Calculated properties

At the r2SCAN level, InAlN2 (space group Pmc21) (remark: signs depend on the cell's orientation) shows a SHG coefficient d31 of -4.20 pm/V, a SHG coefficient d32 of 2.52 pm/V and a SHG coefficient d33 of -2.19 pm/V.